Compound  Space group  Theory  Result
Co1 F6 Sr1  C2/m, #12  r2SCAN+U  energy above the hull (EAH) 0.0 meV/atom; crystal density 4.45 g cm⁻³
La1 Rb1 Se1 Te1  R3m, #160  r2SCAN+rVV10  energy above the hull (EAH) 11 meV/atom; E_coh per atom 4.47 eV/atom; crystal density 4.85 g cm⁻³; energy of formation including the spin-orbit interaction -1.903 eV/atom